First-principles data

formula  symmetry  system  method  remark  result
m-ZrO2  -  complex of a N dopant on an O site and an Y dopant on a Zr site  DFT (r2SCAN)  -  metastable transition level ε(3+/2+) measured from the VBM 0.97 eV; metastable transition level ε(2+/+) measured from the VBM 0.82 eV; metastable transition level ε(+/0) measured from the VBM 1.55 eV; metastable transition level ε(0/-) measured from the VBM 1.31 eV; metastable transition level ε(-/2-) measured from the VBM 1.20 eV
monoclinic HfO2  -  missing Hf atom  hybrid DFT (HSE06)  the host may rearrange around v_Hf(-1)  metastable transition level ε(-/2-) measured from the VBM 2.11 eV; metastable transition level ε(-/2-) measured down from the CBM 3.58 eV
rutile GeO2  P42/mnm  As on Ge's site next to Sb on Ge's site  hybrid DFT (HSE06)  -  metastable transition level ε(2+/+) measured from the VBM 3.45 eV; metastable transition level ε(2+/+) measured down from the CBM 0.29 eV; metastable transition level ε(+/0) measured from the VBM 2.97 eV; metastable transition level ε(+/0) measured down from the CBM 0.77 eV
ordered Hf0.5Zr0.5O2  Pc  complex of a Ta dopant on a Hf site and an Y dopant on a Hf site, ordered alloy  PBE0  -  metastable transition level ε(-/2-) measured from the VBM 5.65 eV
monoclinic Ga2O3  -  complex of a Mg dopant on a Ga site and the Ga self-interstitial  hybrid DFT (HSE06)  -  metastable transition level ε(+/0) measured from the VBM 3.82 eV; metastable transition level ε(+/0) measured down from the CBM 0.36 eV
alpha-Al2O3  R-3c  C on Al's site next to interstitial H  DFT (r2SCAN)  -  metastable transition level ε(+/0) measured from the VBM 1.51 eV; metastable transition level ε(0/-) measured from the VBM 4.70 eV
zinc-blende GaSb  F-43m  Zn on Ga's site next to a vacancy of Sb  DFT (r2SCAN)  -  metastable transition level ε(2+/+) measured from the VBM 0.01 eV; metastable transition level ε(0/-) measured from the VBM 0.41 eV
alpha-quartz SiO2  P3_221  complex of a Ga dopant on a Si site and the Na interstitial  hybrid DFT (HSE06)  the host may rearrange around Ga_Si–Na_i(-2); Ga_Si–Na_i(-2) may not be converged; some electrons of Ga_Si–Na_i(-2) may be the host's own  metastable transition level ε(-/2-) measured from the VBM 4.31 eV; metastable transition level ε(-/2-) measured down from the CBM 3.47 eV
4H-SiC  -  complex of a N dopant on a C site and the H interstitial  DFT (r2SCAN)  -  metastable transition level ε(2+/+) measured from the VBM 1.43 eV; metastable transition level ε(+/0) measured from the VBM 0.09 eV
zinc-blende CdTe  F-43m  P on Te's site next to a vacancy of Cd  hybrid DFT (HSE06)  the host may rearrange around P_Te–v_Cd(+1); P_Te–v_Cd can rearrange into a lower defect  metastable transition level ε(2+/+) measured from the VBM 0.25 eV; metastable transition level ε(2+/+) measured down from the CBM 1.27 eV
wurtzite AlN  P6_3mc  complex of an O dopant on a N site and a S dopant on a N site  DFT (r2SCAN)  -  metastable transition level ε(2+/+) measured from the VBM 3.68 eV; metastable transition level ε(+/0) measured from the VBM 3.85 eV
hexagonal La2O3  P-3m1  N on O's site next to interstitial H  DFT (r2SCAN)  the host may rearrange around N_O–H_i(+2)  metastable transition level ε(3+/2+) measured from the VBM 0.66 eV; metastable transition level ε(2+/+) measured from the VBM 0.98 eV
zircon-type HfSiO4  -  complex of a F dopant on an O site and a missing Si atom  DFT (r2SCAN)  F_O–v_Si can rearrange into a lower defect  metastable transition level ε(-/2-) measured from the VBM 1.50 eV; metastable transition level ε(2-/3-) measured from the VBM 1.93 eV
c-In2O3  -  missing In atom  DFT (r2SCAN)  -  metastable transition level ε(0/-) measured from the VBM 1.32 eV; metastable transition level ε(-/2-) measured from the VBM 1.36 eV; metastable transition level ε(2-/3-) measured from the VBM 1.23 eV
rutile TiO2  P42/mnm  Nb on Ti's site next to interstitial H  hybrid DFT (HSE06)  sensitive to the host's soft mode  metastable transition level ε(2+/+) measured from the VBM 3.19 eV; metastable transition level ε(2+/+) measured down from the CBM 0.20 eV; metastable transition level ε(+/0) measured from the VBM 3.16 eV; metastable transition level ε(+/0) measured down from the CBM 0.23 eV
rutile SnO2  P42/mnm  Sb on Sn's site next to a vacancy of O  DFT (r2SCAN)  -  metastable transition level ε(3+/2+) measured from the VBM 0.69 eV; metastable transition level ε(2+/+) measured from the VBM 0.68 eV
ZnGaInO4  P2/m  complex of an Al dopant on a Zn site and a N dopant on an O site, ordered alloy  hybrid DFT (HSE06)  -  metastable transition level ε(4+/3+) measured from the VBM 0.27 eV; metastable transition level ε(4+/3+) measured down from the CBM 2.71 eV; metastable transition level ε(3+/2+) measured from the VBM 0.33 eV; metastable transition level ε(3+/2+) measured down from the CBM 2.65 eV; metastable transition level ε(2+/+) measured from the VBM 0.53 eV; metastable transition level ε(2+/+) measured down from the CBM 2.45 eV
β-Si3N4  -  complex of a P dopant on a Si site and a P dopant on a Si site  DFT (r2SCAN)  -  metastable transition level ε(2+/+) measured from the VBM 2.81 eV; metastable transition level ε(+/0) measured from the VBM 1.64 eV; metastable transition level ε(0/-) measured from the VBM 4.13 eV; metastable transition level ε(-/2-) measured from the VBM 3.70 eV
sinoite (Si2N2O)  -  P dopant on a Si site  hybrid DFT (HSE06)  some electrons of P_Si(-3) may be the host's own  metastable transition level ε(2-/3-) measured from the VBM 5.65 eV; metastable transition level ε(2-/3-) measured down from the CBM 0.95 eV
zinc-blende GaAs  F-43m  complex of an In dopant on a Ga site and the H interstitial  DFT (r2SCAN)  -  metastable transition level ε(+/0) measured from the VBM 1.05 eV; metastable transition level ε(0/-) measured from the VBM 0.28 eV
alpha-CaF2  -  complex of an Y dopant on a Ca site and an Y dopant on a Ca site  DFT (r2SCAN)  -  metastable transition level ε(2+/+) measured from the VBM 6.96 eV
cubic Y2O3  Ia-3  complex of a F dopant on an O site and a N dopant on an O site  DFT (r2SCAN)  -  metastable transition level ε(4+/3+) measured from the VBM 0.10 eV; metastable transition level ε(3+/2+) measured from the VBM 0.88 eV; metastable transition level ε(2+/+) measured from the VBM 0.38 eV
MgO  Fm-3m  Na on Mg's site next to interstitial H  DFT (r2SCAN)  -  metastable transition level ε(0/-) measured from the VBM 5.23 eV; metastable transition level ε(-/2-) measured from the VBM 3.96 eV